Simulation summary

- Y2S3 (#167): r2SCAN unit cell volume (hexagonal axes) 762.0 Å³, number of atoms in the cell 30, volume per atom 25.40 Å³
- NbTaLi2O6 (#146): PET-OMAD-S (machine-learned potential) unit cell volume (hexagonal axes) 315.0 Å³, number of formula units Z 3, volume per atom 10.50 Å³
- TiTe (#187): PBEsol unit cell volume 40.82 Å³, number of atoms in the cell 2
- SnCdAg2Se3Te (#40): PET-OMat-S (machine-learned potential) unit cell volume 976.9 Å³, number of formula units Z 4, volume per atom 30.53 Å³
- ordered Mg0.25Cd0.75Te (#221): r2SCAN unit cell volume (8 atoms) 222.4 Å³
- GaP: PET-OMat-S (machine-learned potential) unit cell volume 166.9 Å³, number of atoms in the cell 8
- PtSeO4 (#63): SevenNet-0 (machine-learned potential) unit cell volume 310.6 Å³, number of formula units Z 4, volume per atom 12.94 Å³
- Zn2AlO6As (#39): r²SCAN+rVV10 unit cell volume (80 atoms) 832.0 Å³
- Zn2Ge2P3Sb (C2): HISS+SOC unit cell volume 345.6 Å³, number of formula units Z 2
- IrNi2O5 (#15): r²SCAN+U unit cell volume (32 atoms) 329.0 Å³
- Sb4TeS2 (#166): optB88-vdW unit cell volume (hexagonal axes) 603.3 Å³, number of formula units Z 3
- InYB2N4 (#160): PBEsol unit cell volume (hexagonal axes) 266.6 Å³, number of formula units Z 3
- ScTlCs2I6 (#148): r²SCAN+rVV10 unit cell volume (hexagonal axes) 1359 Å³, number of atoms in the cell 30, volume per atom 45.31 Å³
- MoCr4V2Ta (#47): PBEsol unit cell volume (Z = 1) 103.0 Å³
- GdK3F6 (#14): PBE unit cell volume 398.0 Å³, number of formula units Z 2
- cubic BaCl2 (Fm-3m): revPBE+D3 unit cell volume 408.7 Å³, number of atoms in the cell 12